According to r2SCAN meta-GGA, GdInO3 (space group Pnma) (at 300 K) has a phonon frequency at which cumulative κ_lat reaches 50% of the total of 60 cm⁻¹ and a phonon frequency at which cumulative κ_lat reaches 90% of the total of 409 cm⁻¹.
At the r2SCAN+rVV10 level, Tl2BeBr4 (space group P21/m) shows a mean atoms-in-molecules (AIM) charge on Tl of 0.72 e, a mean atoms-in-molecules (AIM) charge on Be of 1.68 e and a mean atoms-in-molecules (AIM) charge on Br of -0.78 e.